Computed values

When GeSe2 [P41212] is calculated with rev-vdW-DF2, the unit cell volume is 320.2 Å³, the number of formula units Z is 4 and the volume per atom is 26.68 Å³. When HfZr2TiSi4 [Pm] is calculated with PBE, the unit cell volume is 271.0 Å³ and the number of formula units Z is 2. When In2Ga2PAs3 [F-43m] is calculated with PBEsol, the unit cell volume (64 atoms) is 1585 Å³. When TaTiGe2 [P2/m] is calculated with HSE06, the unit cell volume (4 atoms) is 65.10 Å³.